r2SCAN+rVV10 run on OSbSe₂Y in P4/nmm finished: energy above hull (E_hull) = 26 meV atom⁻¹, cohesive energy per atom = 4.93 eV/atom, D(EF) = 0.01 per eV per atom, unrenormalised electronic heat capacity coefficient = 0.10 mJ/(mol K²), density ρ = 5.72 g/cm3, formation energy per atom including spin-orbit coupling = -1.850 eV/atom
r2SCAN run on Ir₂ScTi₂ in Cmcm finished: energy above hull (E_hull) = 95 meV atom⁻¹, cohesive energy per atom = 6.35 eV/atom, D(EF) = 0.55 per eV per atom, unrenormalised electronic heat capacity coefficient = 6.50 mJ/(mol K²), density ρ = 10.89 g/cm3, formation energy per atom including spin-orbit coupling = -0.815 eV/atom